DFT results

crystal, space group, system, theory, result
cadmium dichloride, P-4m2, "free-standing 2D crystal, 2 monolayers", PBEsol+D3(BJ), energy of cleavage 0.38 J m-2
C5 Ta4 Y1, I4/m, -, r2SCAN, formation enthalpy -0.62 eV/atom
Nb6 Ti2 Zr1, I4/mmm, -, PBE, formation enthalpy 0.05 eV/atom
Cs2CaYBr6, P-3m1, -, r2SCAN+rVV10, formation enthalpy -2.08 eV/atom